Computed values

Calculations on CaGaSb in Cmcm with r²SCAN+rVV10 yield an EFG V_zz (Ca) of 0.83 ×10²¹ V/m², a Ca-site field-gradient asymmetry parameter of 0.47, a Ca quadrupolar coupling magnitude of 0.815 MHz, a highest nuclear quadrupole resonance frequency of calcium of 0.171 MHz, an EFG V_zz (Ga) of 6.81 ×10²¹ V/m² and a Ga-site field-gradient asymmetry parameter of 0.85.